Calculated properties

Task: estimate the r²SCAN result for trigonal SrMgCu2Ga2 [P-3m1].
Answer: E above hull 32 meV/atom, cohesion energy 3.16 eV atom⁻¹, electronic density of states at the Fermi level N(E_F) 0.34 per eV per atom, unenhanced Sommerfeld coefficient γ 4.86 mJ/(mol K²) and crystal density 5.37 g/cm³

Task: estimate the PBEsol+DMFT result for orthorhombic TiIr [Cmcm].
Answer: electronic specific heat coefficient 4.730 mJ/(mol K²)

Task: estimate the PBEsol+DMFT at 600 K with a fixed double counting result for HfVMo [Imma].
Answer: magnetic-ion contribution to the states at the poorer edge of the DMFT gap (0 if there is no gap or a wide band sets it) 0.00 % and electronic heat capacity coefficient by DMFT 9.96 mJ/(mol K²)

Task: estimate the r²SCAN result for rhombohedral Pb4ZrSb3O13 [R3m].
Answer: E above hull 17 meV/atom, cohesion energy 4.72 eV atom⁻¹, electronic density of states at the Fermi level N(E_F) 0.13 per eV per atom, unenhanced Sommerfeld coefficient γ 6.7 mJ/(mol K²), crystal density 8.16 g/cm³ and spin-orbit-corrected formation energy per atom -1.726 eV atom⁻¹

Task: estimate the r²SCAN result for cubic TaW2Mo [F-43m].
Answer: E above hull 11 meV/atom, cohesion energy 7.50 eV atom⁻¹, electronic density of states at the Fermi level N(E_F) 0.44 per eV per atom, unenhanced Sommerfeld coefficient γ 4.12 mJ/(mol K²), crystal density 16.48 g/cm³ and spin-orbit-corrected formation energy per atom -0.112 eV atom⁻¹

Q: What does r²SCAN give for cubic K6CdF8 [Fm-3m]?
A: The vibrational entropy at 50 K is 45 J/(mol K), the vibrational entropy at 100 K is 156 J/(mol K), the vibrational entropy at 200 K is 350 J/(mol K), the vibrational entropy at 298 K is 484 J/(mol K), the vibrational entropy at 600 K is 735 J/(mol K) and the vibrational entropy at 1000 K is 926 J/(mol K).

Q: What does r²SCAN give for orthorhombic Zn5Ga2Al [Pbam]?
A: The E above hull is 63 meV/atom, the cohesion energy is 2.02 eV atom⁻¹, the electronic density of states at the Fermi level N(E_F) is 0.28 per eV per atom, the unenhanced Sommerfeld coefficient γ is 5.28 mJ/(mol K²) and the crystal density is 6.71 g/cm³.

Q: What does r²SCAN give for rhombohedral Pu(BH4)2 [R-3m]?
A: The heat capacity at constant volume (50 K) is 23 J/(mol K), the heat capacity at constant volume (100 K) is 46 J/(mol K), the heat capacity at constant volume (200 K) is 86 J/(mol K), the heat capacity at constant volume (298 K) is 112 J/(mol K), the heat capacity at constant volume (600 K) is 173 J/(mol K) and the heat capacity at constant volume (1000 K) is 217 J/(mol K).

Task: estimate the PBEsol+DMFT result for AlB2-type titanium diboride (TiB2) (-2.25% uniaxial strain along [11-20], other dimensions held).
Answer: electronic specific heat coefficient 1.038 mJ/(mol K²)
As measured, unstrained TiB2 (P6/mmm) has a Sommerfeld coefficient of 1.401 mJ/(mol K²).

Q: What does r²SCAN give for tetragonal RhPd2 [I4/mmm]?
A: The E above hull is 50 meV/atom, the cohesion energy is 4.50 eV atom⁻¹, the electronic density of states at the Fermi level N(E_F) is 0.75 per eV per atom, the unenhanced Sommerfeld coefficient γ is 5.34 mJ/(mol K²) and the crystal density is 11.87 g/cm³.

Task: estimate the PBEsol+DMFT result for rhombohedral NbW2C2 [R-3m].
Answer: electronic specific heat coefficient 4.850 mJ/(mol K²)

Q: What does r²SCAN give for tetragonal MoCu5 [P4/mmm]?
A: The E above hull is 92 meV/atom, the cohesion energy is 4.09 eV atom⁻¹, the electronic density of states at the Fermi level N(E_F) is 0.43 per eV per atom, the unenhanced Sommerfeld coefficient γ is 6.12 mJ/(mol K²) and the crystal density is 9.41 g/cm³.